[r2SCAN+U] KNiAsO4 (R-3): isochoric heat capacity (50 K) = 22.4 J/(mol K), isochoric heat capacity (100 K) = 61.6 J/(mol K), isochoric heat capacity (200 K) = 108.5 J/(mol K), isochoric heat capacity (298 K) = 133.0 J/(mol K), isochoric heat capacity (600 K) = 161.0 J/(mol K), isochoric heat capacity (1000 K) = 169.4 J/(mol K)
[r2SCAN+rVV10] Li2CdI4 (I-4): isochoric heat capacity (50 K) = 89.6 J/(mol K), isochoric heat capacity (100 K) = 126.0 J/(mol K), isochoric heat capacity (200 K) = 156.1 J/(mol K), isochoric heat capacity (298 K) = 165.2 J/(mol K), isochoric heat capacity (600 K) = 172.2 J/(mol K), isochoric heat capacity (1000 K) = 173.6 J/(mol K)
[r2SCAN+U] NiFeGaO4 (Imma): isochoric heat capacity (50 K) = 11.2 J/(mol K), isochoric heat capacity (100 K) = 44.1 J/(mol K), isochoric heat capacity (200 K) = 101.5 J/(mol K), isochoric heat capacity (298 K) = 132.3 J/(mol K), isochoric heat capacity (600 K) = 161.7 J/(mol K), isochoric heat capacity (1000 K) = 170.1 J/(mol K)
[r2SCAN+rVV10] AuI (P42/ncm): isochoric heat capacity (50 K) = 33.2 J/(mol K), isochoric heat capacity (100 K) = 43.4 J/(mol K), isochoric heat capacity (200 K) = 48.0 J/(mol K), isochoric heat capacity (298 K) = 49.0 J/(mol K), isochoric heat capacity (600 K) = 49.6 J/(mol K), isochoric heat capacity (1000 K) = 49.8 J/(mol K) [experimental value: heat capacity 54.8 J/(mol K) (273 K)]
[r2SCAN+U] Ba2MnIrO6 (Fm-3m): isochoric heat capacity (50 K) = 54 J/(mol K), isochoric heat capacity (100 K) = 120 J/(mol K), isochoric heat capacity (200 K) = 183 J/(mol K), isochoric heat capacity (298 K) = 211 J/(mol K), isochoric heat capacity (600 K) = 238 J/(mol K), isochoric heat capacity (1000 K) = 245 J/(mol K)
[r²SCAN] zinc-blende ZnS (F-43m): isochoric heat capacity (50 K) = 11.6 J/(mol K), isochoric heat capacity (100 K) = 25.4 J/(mol K), isochoric heat capacity (200 K) = 40.0 J/(mol K), isochoric heat capacity (298 K) = 45.0 J/(mol K), isochoric heat capacity (600 K) = 48.6 J/(mol K), isochoric heat capacity (1000 K) = 49.4 J/(mol K) [experimental value: heat capacity 11 cal/(mol K) (sphalerite, 298 K)]
[r²SCAN] M-fergusonite lutetium niobate (LuNbO4): isochoric heat capacity (50 K) = 18.6 J/(mol K), isochoric heat capacity (100 K) = 49.2 J/(mol K), isochoric heat capacity (200 K) = 90.6 J/(mol K), isochoric heat capacity (298 K) = 113.4 J/(mol K), isochoric heat capacity (600 K) = 138.0 J/(mol K), isochoric heat capacity (1000 K) = 145.2 J/(mol K)
[r²SCAN] lanthanum zirconate (La2Zr2O7) (C2/m): isochoric heat capacity (50 K) = 45 J/(mol K), isochoric heat capacity (100 K) = 109 J/(mol K), isochoric heat capacity (200 K) = 185 J/(mol K), isochoric heat capacity (298 K) = 222 J/(mol K), isochoric heat capacity (600 K) = 258 J/(mol K), isochoric heat capacity (1000 K) = 268 J/(mol K)
[r²SCAN] Cu2HgSnS4 (Pmn21): isochoric heat capacity (50 K) = 67.2 J/(mol K), isochoric heat capacity (100 K) = 120.0 J/(mol K), isochoric heat capacity (200 K) = 168.8 J/(mol K), isochoric heat capacity (298 K) = 184.0 J/(mol K), isochoric heat capacity (600 K) = 195.2 J/(mol K), isochoric heat capacity (1000 K) = 198.4 J/(mol K)
[r2SCAN+rVV10] CaIn2Te4 (I422): isochoric heat capacity (50 K) = 97.3 J/(mol K), isochoric heat capacity (100 K) = 144.2 J/(mol K), isochoric heat capacity (200 K) = 165.9 J/(mol K), isochoric heat capacity (298 K) = 170.8 J/(mol K), isochoric heat capacity (600 K) = 173.6 J/(mol K), isochoric heat capacity (1000 K) = 174.3 J/(mol K)
[r2SCAN+U] HoCrTeO6 (P-31c): isochoric heat capacity (50 K) = 21.6 J/(mol K), isochoric heat capacity (100 K) = 59.4 J/(mol K), isochoric heat capacity (200 K) = 123.3 J/(mol K), isochoric heat capacity (298 K) = 162.9 J/(mol K), isochoric heat capacity (600 K) = 205.2 J/(mol K), isochoric heat capacity (1000 K) = 216.9 J/(mol K)
[r²SCAN] orthorhombic CaGe2O5: isochoric heat capacity (50 K) = 11.2 J/(mol K), isochoric heat capacity (100 K) = 45.6 J/(mol K), isochoric heat capacity (200 K) = 107.2 J/(mol K), isochoric heat capacity (298 K) = 143.2 J/(mol K), isochoric heat capacity (600 K) = 181.6 J/(mol K), isochoric heat capacity (1000 K) = 192.8 J/(mol K)
[r²SCAN] M-yttrium tantalate (YTaO4): isochoric heat capacity (50 K) = 16.2 J/(mol K), isochoric heat capacity (100 K) = 46.8 J/(mol K), isochoric heat capacity (200 K) = 90.0 J/(mol K), isochoric heat capacity (298 K) = 112.8 J/(mol K), isochoric heat capacity (600 K) = 138.0 J/(mol K), isochoric heat capacity (1000 K) = 145.2 J/(mol K)
[r2SCAN+rVV10] C14H24Cl12MnN8Nb6 (Fm-3m): isochoric heat capacity (50 K) = 195 J/(mol K), isochoric heat capacity (100 K) = 462 J/(mol K), isochoric heat capacity (200 K) = 760 J/(mol K), isochoric heat capacity (298 K) = 904 J/(mol K), isochoric heat capacity (600 K) = 1150 J/(mol K), isochoric heat capacity (1000 K) = 1332 J/(mol K)
[r²SCAN] Zn2SnSiAs4 (I-42m): isochoric heat capacity (50 K) = 56.8 J/(mol K), isochoric heat capacity (100 K) = 117.6 J/(mol K), isochoric heat capacity (200 K) = 168.8 J/(mol K), isochoric heat capacity (298 K) = 184.0 J/(mol K), isochoric heat capacity (600 K) = 195.2 J/(mol K), isochoric heat capacity (1000 K) = 198.4 J/(mol K)
[r²SCAN] Sr4Bi6O19 (I23): isochoric heat capacity (50 K) = 139 J/(mol K), isochoric heat capacity (100 K) = 287 J/(mol K), isochoric heat capacity (200 K) = 484 J/(mol K), isochoric heat capacity (298 K) = 586 J/(mol K), isochoric heat capacity (600 K) = 682 J/(mol K), isochoric heat capacity (1000 K) = 708 J/(mol K)
[r2SCAN+U] CoCrWO6 (P42nm): isochoric heat capacity (50 K) = 12.6 J/(mol K), isochoric heat capacity (100 K) = 47.7 J/(mol K), isochoric heat capacity (200 K) = 117.0 J/(mol K), isochoric heat capacity (298 K) = 158.4 J/(mol K), isochoric heat capacity (600 K) = 203.4 J/(mol K), isochoric heat capacity (1000 K) = 216.0 J/(mol K)
[r2SCAN+U] La2Co2O5 (Pnma): isochoric heat capacity (50 K) = 40.5 J/(mol K), isochoric heat capacity (100 K) = 94.5 J/(mol K), isochoric heat capacity (200 K) = 161.1 J/(mol K), isochoric heat capacity (298 K) = 189.0 J/(mol K), isochoric heat capacity (600 K) = 214.2 J/(mol K), isochoric heat capacity (1000 K) = 220.5 J/(mol K)
[r2SCAN+rVV10] MgAl2Te2Se2 (P1): isochoric heat capacity (50 K) = 58.1 J/(mol K), isochoric heat capacity (100 K) = 102.9 J/(mol K), isochoric heat capacity (200 K) = 145.6 J/(mol K), isochoric heat capacity (298 K) = 159.6 J/(mol K), isochoric heat capacity (600 K) = 170.8 J/(mol K), isochoric heat capacity (1000 K) = 172.9 J/(mol K)
[r2SCAN+U] vanadium(III) sulfate (V2(SO4)3) (C2/c): isochoric heat capacity (50 K) = 39 J/(mol K), isochoric heat capacity (100 K) = 107 J/(mol K), isochoric heat capacity (200 K) = 204 J/(mol K), isochoric heat capacity (298 K) = 267 J/(mol K), isochoric heat capacity (600 K) = 360 J/(mol K), isochoric heat capacity (1000 K) = 398 J/(mol K)
[r2SCAN+rVV10] barium thioaluminate (BaAl2S4) (Cccm): isochoric heat capacity (50 K) = 39.2 J/(mol K), isochoric heat capacity (100 K) = 82.6 J/(mol K), isochoric heat capacity (200 K) = 130.9 J/(mol K), isochoric heat capacity (298 K) = 151.2 J/(mol K), isochoric heat capacity (600 K) = 168.0 J/(mol K), isochoric heat capacity (1000 K) = 172.2 J/(mol K)
[r2SCAN+rVV10] In2CrTe4 (P-3m1): isochoric heat capacity (50 K) = 88.2 J/(mol K), isochoric heat capacity (100 K) = 138.6 J/(mol K), isochoric heat capacity (200 K) = 163.8 J/(mol K), isochoric heat capacity (298 K) = 169.4 J/(mol K), isochoric heat capacity (600 K) = 173.6 J/(mol K), isochoric heat capacity (1000 K) = 174.3 J/(mol K)
[r2SCAN+rVV10] C8H24Cl4N2Pb (Cmc21): isochoric heat capacity (50 K) = 136 J/(mol K), isochoric heat capacity (100 K) = 226 J/(mol K), isochoric heat capacity (200 K) = 304 J/(mol K), isochoric heat capacity (298 K) = 367 J/(mol K), isochoric heat capacity (600 K) = 558 J/(mol K), isochoric heat capacity (1000 K) = 718 J/(mol K)
[r2SCAN+rVV10] BaSrMgAsP (Cmc21): isochoric heat capacity (50 K) = 42.0 J/(mol K), isochoric heat capacity (100 K) = 82.5 J/(mol K), isochoric heat capacity (200 K) = 110.5 J/(mol K), isochoric heat capacity (298 K) = 118.0 J/(mol K), isochoric heat capacity (600 K) = 123.0 J/(mol K), isochoric heat capacity (1000 K) = 124.0 J/(mol K)
[r²SCAN] NbO2 (C2/m): isochoric heat capacity (50 K) = 6.0 J/(mol K), isochoric heat capacity (100 K) = 21.3 J/(mol K), isochoric heat capacity (200 K) = 45.0 J/(mol K), isochoric heat capacity (298 K) = 57.0 J/(mol K), isochoric heat capacity (600 K) = 69.3 J/(mol K), isochoric heat capacity (1000 K) = 72.6 J/(mol K) [experimental value: NbO2 (α, I41/a): heat capacity 57.48 J/(mol K) (298.15 K)]
[r²SCAN] pyrite-type ZnSe2 (Pa-3): isochoric heat capacity (50 K) = 30.0 J/(mol K), isochoric heat capacity (100 K) = 54.9 J/(mol K), isochoric heat capacity (200 K) = 68.4 J/(mol K), isochoric heat capacity (298 K) = 71.7 J/(mol K), isochoric heat capacity (600 K) = 74.1 J/(mol K), isochoric heat capacity (1000 K) = 74.7 J/(mol K)
[r²SCAN] O3-type sodium chromium disulfide (NaCrS2): isochoric heat capacity (50 K) = 13.2 J/(mol K), isochoric heat capacity (100 K) = 46.0 J/(mol K), isochoric heat capacity (200 K) = 79.6 J/(mol K), isochoric heat capacity (298 K) = 89.6 J/(mol K), isochoric heat capacity (600 K) = 97.2 J/(mol K), isochoric heat capacity (1000 K) = 98.8 J/(mol K)
[r2SCAN+rVV10] La2OSe2 (Pnma): isochoric heat capacity (50 K) = 42.5 J/(mol K), isochoric heat capacity (100 K) = 81.0 J/(mol K), isochoric heat capacity (200 K) = 108.0 J/(mol K), isochoric heat capacity (298 K) = 116.5 J/(mol K), isochoric heat capacity (600 K) = 122.5 J/(mol K), isochoric heat capacity (1000 K) = 124.0 J/(mol K)
[r2SCAN+U] CaCrF6 (R-3): isochoric heat capacity (50 K) = 36.8 J/(mol K), isochoric heat capacity (100 K) = 80.8 J/(mol K), isochoric heat capacity (200 K) = 137.6 J/(mol K), isochoric heat capacity (298 K) = 164.0 J/(mol K), isochoric heat capacity (600 K) = 188.8 J/(mol K), isochoric heat capacity (1000 K) = 195.2 J/(mol K)
[r²SCAN] Mg4B6O12Se (I-43m): isochoric heat capacity (50 K) = 28 J/(mol K), isochoric heat capacity (100 K) = 97 J/(mol K), isochoric heat capacity (200 K) = 221 J/(mol K), isochoric heat capacity (298 K) = 320 J/(mol K), isochoric heat capacity (600 K) = 474 J/(mol K), isochoric heat capacity (1000 K) = 534 J/(mol K)
[r²SCAN] Ca2BN2H (Pnma): isochoric heat capacity (50 K) = 12.6 J/(mol K), isochoric heat capacity (100 K) = 42.0 J/(mol K), isochoric heat capacity (200 K) = 78.0 J/(mol K), isochoric heat capacity (298 K) = 98.4 J/(mol K), isochoric heat capacity (600 K) = 127.8 J/(mol K), isochoric heat capacity (1000 K) = 139.8 J/(mol K)
[r2SCAN+U+rVV10] Sr2FeO3Br (P4/nmm): isochoric heat capacity (50 K) = 36.4 J/(mol K), isochoric heat capacity (100 K) = 84.0 J/(mol K), isochoric heat capacity (200 K) = 130.9 J/(mol K), isochoric heat capacity (298 K) = 150.5 J/(mol K), isochoric heat capacity (600 K) = 167.3 J/(mol K), isochoric heat capacity (1000 K) = 172.2 J/(mol K)